barium magnesium aluminum arsenide (Ba2MgAl2As4) (space group C2/m), (001) face, top layer Ba, then As by r2SCAN+rVV10 (remark: The ionisation energy lies outside the usual range, so it may be wrong) => unoccupied surface-state position below the conduction band edge 0.24 eV, azimuthally averaged tensile surface stress -0.6 N/m